rhombohedral InNiF6 [No. 148], NSP calculation by r2SCAN (remark: doubtful: it includes the strain energy of another functional's geometry) → total energy relative to the FM-initialised calculation 503.7 meV per Ni atom
PtNi [R-3m], spins alternating (10-11) planes by BEEF-vdW (remark: doubtful: it includes the strain energy of another functional's geometry) → total energy relative to the FM-initialised calculation 80.36 meV per Ni atom